{"formula": "BaAu2(SO4)4", "sg": "C2/m", "case": "electron transport", "xc": "HSE06 + spin-orbit coupling", "remark": "The electrons are so heavy that they may hop rather than move in bands, which the calculation assumes", "(S²σ/τ)_max at T = 300 K [×10¹⁰ W/(m K² s)]": 2.5, "(S²σ/τ)_max at T = 600 K [×10¹⁰ W/(m K² s)]": 2.6, "(S²σ/τ)_max at T = 900 K [×10¹⁰ W/(m K² s)]": 2.9}
{"formula": "yttrium zinc oxide Y2ZnO4", "sg": "C2/m", "case": "holes", "xc": "HSE06 + spin-orbit coupling", "(S²σ/τ)_max at T = 300 K [×10¹⁰ W/(m K² s)]": 6.4, "(S²σ/τ)_max at T = 600 K [×10¹⁰ W/(m K² s)]": 13}
{"formula": "calcium molybdenum oxide Ca3MoO6", "sg": "C2/m", "case": "electron transport", "xc": "HSE06 + spin-orbit coupling", "peak thermoelectric power factor per relaxation time at 300 K for a thermopower magnitude of 100 μV/K or more [×10¹⁰ W/(m K² s)]": 14}
{"formula": "tellurium dioxide", "sg": "C2/c", "case": "holes", "xc": "r²SCAN + spin-orbit coupling", "(S²σ/τ)_max at T = 300 K [×10¹⁰ W/(m K² s)]": 6.0, "(S²σ/τ)_max at T = 600 K [×10¹⁰ W/(m K² s)]": 17, "(S²σ/τ)_max at T = 900 K [×10¹⁰ W/(m K² s)]": 33}
{"formula": "ordered ZnTe0.5Se0.5", "sg": "P-4m2", "case": "holes", "xc": "r²SCAN + spin-orbit coupling", "peak thermoelectric power factor per relaxation time at 300 K for a thermopower magnitude of 100 μV/K or more [×10¹⁰ W/(m K² s)]": 5.4, "peak thermoelectric power factor per relaxation time at 600 K for a thermopower magnitude of 100 μV/K or more [×10¹⁰ W/(m K² s)]": 19}
{"formula": "potassium tin antimonide KSnSb", "sg": "P63mc", "case": "holes", "xc": "r²SCAN + spin-orbit coupling", "remark": "The undoped crystal's own electrons and holes change the coefficient by 10 μV/K or more up to 10¹⁸ per cm³ at 600 K and up to 10¹⁹ at 900 K, and the second set's often at heavier doping and lower temperature too. Those values, of which some even have their sign reversed, hang on the gap, and on giving electrons and holes the same relaxation time. r2SCAN usually makes a gap too narrow. HSE06 gives these bands a gap of 0.64 eV", "(S²σ/τ)_max at T = 300 K [×10¹⁰ W/(m K² s)]": 3.1, "(S²σ/τ)_max at T = 600 K [×10¹⁰ W/(m K² s)]": 9.2, "(S²σ/τ)_max at T = 900 K [×10¹⁰ W/(m K² s)]": 16}
{"formula": "Cd2GeP4", "sg": "Pnma", "case": "holes", "xc": "HSE06 + spin-orbit coupling", "(S²σ/τ)_max at T = 300 K [×10¹⁰ W/(m K² s)]": 6.9, "(S²σ/τ)_max at T = 600 K [×10¹⁰ W/(m K² s)]": 20, "(S²σ/τ)_max at T = 900 K [×10¹⁰ W/(m K² s)]": 37}
{"formula": "MoS2", "sg": "P-6m2", "case": "holes", "xc": "r²SCAN + spin-orbit coupling", "(S²σ/τ)_max at T = 300 K [×10¹⁰ W/(m K² s)]": 4.4, "(S²σ/τ)_max at T = 600 K [×10¹⁰ W/(m K² s)]": 15, "(S²σ/τ)_max at T = 900 K [×10¹⁰ W/(m K² s)]": 32}